| crystal | symmetry | functional | result |
|---|---|---|---|
| monoclinic Bi3Pt4SbSe4 | Cm | BEEF-vdW | cell volume V (Z = 2) 591.8 Å³; volume per atom 24.66 Å³ |
| monoclinic CsS2Sb | P2_1/c | DFT-r2SCAN | cell volume V 542.4 Å³; number of formula units Z 4 |
| orthorhombic sodium gallium selenide NaGaSe2 | Ibam | rev-vdW-DF2 | cell volume V 367.7 Å³; number of formula units Z 4 |
| rhombohedral BaFeNiO8P2 | R3 | DFT-PBEsol | cell volume V (hexagonal axes) 466.5 Å³; number of formula units Z 3 |
| monoclinic B12Cu2Na2O21 | C2/c | DFT-r2SCAN | cell volume V 1560 Å³; number of atoms in the cell 148; volume per atom 10.54 Å³ |
| hexagonal CLiNaO3 | P6_3/mmc | SevenNet-l3i5+D3(BJ) (machine-learned potential) | cell volume V (12 atoms) 142.9 Å³ |
| hexagonal intermetallic BaPt | P6_3/mmc | DFT-r2SCAN | cell volume V (Z = 2) 122.1 Å³ |
| orthorhombic tungsten titanium oxide WTiO4 | Cmmm | optB88-vdW | cell volume V (12 atoms) 131.5 Å³ |
| alpha-MoNiO4 | - | r2SCAN+U | cell volume V (48 atoms) 590.4 Å³ |
| monoclinic In2N8Si3Zn3 | Pm | DFT-PBEsol | cell volume V 184.9 Å³; number of formula units Z 1 |
| monoclinic strontium zinc titanium nitride Sr2Zn2TiN4 | P2_1/c | DFT-r2SCAN | cell volume V (Z = 4) 531.7 Å³ |
| hexagonal zirconium molybdenum nitride ZrMoN2 | P-6 | DFT-PBEsol | cell volume V (12 atoms) 137.8 Å³ |